Computed values

* LaPt2ZnGa (I-4m2, tetragonal): r²SCAN interband ε2 (3 eV) 14, interband ε2 (5 eV) 6.5